Q: What does r²SCAN give for intermetallic Hf6Zn5In [Immm]?
A: The unit cell volume is 440.2 Å³ and the number of atoms in the cell is 24.